1. cubic Tm$_{2}$CdS$_{4}$ (thulium cadmium sulfide) (#227): r2SCAN shifted to the HSE06 gap direct absorption coefficient at 589 nm 0.00 per μm, limiting efficiency of a 0.5-micrometre-thick solar cell based on the direct absorption spectrum 12.0 %
2. orthorhombic BaZn$_{2}$(BO$_{3}$)$_{2}$ (#19): DFT-r2SCAN (remark: signs depend on the cell's orientation) optical-phonon contribution to the Pockels tensor element r$_{41}$ 1.87 pm/V, optical-phonon contribution to the Pockels tensor element r$_{63}$ 0.32 pm/V, optical-phonon contribution to the Pockels tensor element r$_{52}$ 0.07 pm/V
3. Tl2URu3O12 (P1): DFT-r2SCAN heat of formation -1.49 eV atom⁻¹
4. Mg2V2O7 (P-1): DFT-r2SCAN clamped-ion dielectric permittivity ε(∞) 3.76, ionic permittivity 8.06, index of refraction 1.94, birefringence 0.155, reflectance in the transparent region below the gap 0.102, electronic polarizability 15.2 Å³ per formula unit
5. Bi/ZnSe(110) interface: r2SCAN with HSE06 band edges (remark: this method failed a lab check: a barrier's change between two contacts on one III–V crystal; this method failed a lab check: a barrier's change between two nitrides or other such compounds on Si or Ge) E$_{c}$ − E$_{F}$ at the interface 0.625 eV, E$_{F}$ − E$_{v}$ at the interface 1.67 eV [experiment: Bi on ZnSe: Schottky barrier for electrons 1.14 eV (300 K, n-type, highest reported value)]
6. rhombohedral SiAs$_{2}$Se$_{4}$ (#166): DFT-HSE06 calculated minimum direct band gap 0.56 eV, bandgap calculated with spin–orbit coupling (SOC) 0.45 eV
7. monoclinic Ca$_{4}$LaO(BO$_{3}$)$_{3}$ (#8), B monovacancy, site 4b at 0.31 0.2 0.76: r2SCAN with HSE06 band edges (remark: further charges may be stable) charge-state transition level (2+/1+) referenced to the VBM 0.62 eV, charge-state transition level (2+/1+) under the CBM 5.44 eV, charge-state transition level (1+/1-) referenced to the VBM 1.83 eV, charge-state transition level (1+/1-) under the CBM 4.23 eV, charge-state transition level (1-/3-) referenced to the VBM 2.69 eV, charge-state transition level (1-/3-) under the CBM 3.36 eV
8. Pd3Ga7 (Im-3m), (100) surface, ending in 2 Ga (out of PdGa4) over 2 Ga: DFT-r2SCAN work function 4.37 eV